DFT results

## YIn3Se6 [P21/m]
r2SCAN+rVV10 results
volume of the conventional unit cell (Z = 2): 493.2 Å³
volume per atom: 24.66 Å³

## MgPd<sub>6</sub>Sn [P4/mmm]
r2SCAN+rVV10 results
volume of the conventional unit cell (Z = 1): 123.4 Å³

## Zn2HgS2Te [I-4m2]
HSE06 hybrid DFT results
volume of the conventional unit cell (Z = 2): 297.6 Å³

## Bi<sub>4</sub>Y<sub>3</sub>InO<sub>12</sub> [P1]
DFT (PBEsol) results
volume of the conventional unit cell (20 atoms): 296.0 Å³

## MgHgO<sub>2</sub> [Pmmn]
r2SCAN meta-GGA results
volume of the conventional unit cell: 99.19 Å³
number of formula units Z: 2
volume per atom: 12.40 Å³

## In<sub>2</sub>NAs [P-4m2]
MACE-MPA-0 (machine-learned potential) results
volume of the conventional unit cell: 87.29 Å³
number of atoms in the cell: 4

## NaC [I4<sub>1</sub>/acd]
DFT (PBEsol) results
volume of the conventional unit cell: 560.1 Å³
number of formula units Z: 16

## α-cadmium(II) sulfate
r2SCAN+rVV10 results
volume of the conventional unit cell: 143.7 Å³
number of formula units Z: 2

## RuIn2 [P4/mmm]
r2SCAN meta-GGA results
volume of the conventional unit cell: 63.21 Å³
number of formula units Z: 1

## LiSr<sub>2</sub>Pd<sub>2</sub> [Immm]
r2SCAN meta-GGA results
volume of the conventional unit cell (10 atoms): 244.6 Å³

## SrLaAg<sub>4</sub> [Immm]
r2SCAN meta-GGA results
volume of the conventional unit cell (Z = 2): 308.4 Å³

## GeSi [R-3m]
r2SCAN meta-GGA results
volume of the conventional unit cell (hexagonal axes): 256.7 Å³
number of formula units Z: 6

## Zn<sub>3</sub>Sn<sub>5</sub>O<sub>8</sub> [P4mm]
r2SCAN+rVV10 results
volume of the conventional unit cell (16 atoms): 261.0 Å³
volume per atom: 16.31 Å³

## Ta<sub>3</sub>Ni<sub>4</sub> [R-3]
EAM (force field) results
volume of the conventional unit cell (hexagonal axes): 559.4 Å³
number of atoms in the cell: 42

## RbCaCl<sub>3</sub> [Pm-3m]
r2SCAN meta-GGA results
volume of the conventional unit cell (Z = 1): 154.8 Å³

## GdScCu<sub>4</sub> [Pmma]
DFT (PBEsol) results
volume of the conventional unit cell: 194.3 Å³
number of atoms in the cell: 12

## Sc2S [P-3m1]
rMS-RPBEl results
volume of the conventional unit cell: 64.00 Å³
number of formula units Z: 1
volume per atom: 21.33 Å³

## Li<sub>2</sub>O [I4<sub>1</sub>/amd]
rigid-ion Morse (force field) results
volume of the conventional unit cell (Z = 4): 114.8 Å³

## Lu2RuFeSi2 [P-4m2]
DFT (PBEsol) results
volume of the conventional unit cell (Z = 1): 102.6 Å³

## Na<sub>2</sub>Pd<sub>3</sub> [C2/m]
PET-OMat-S (machine-learned potential) results
volume of the conventional unit cell (Z = 2): 210.6 Å³

## PtAgCu4 [Cm]
DFT (PBE) results
volume of the conventional unit cell (12 atoms): 163.7 Å³

## Y<sub>2</sub>SSe<sub>2</sub> [C2/m]
DFT (PBEsol) results
volume of the conventional unit cell (20 atoms): 533.8 Å³

## NbW<sub>3</sub>B<sub>2</sub> [Fmm2]
r2SCAN meta-GGA results
volume of the conventional unit cell: 302.2 Å³
number of atoms in the cell: 24
volume per atom: 12.59 Å³

## Ni4Au2CuAg2 [C2/m]
EAM (force field) results
volume of the conventional unit cell: 252.2 Å³
number of atoms in the cell: 18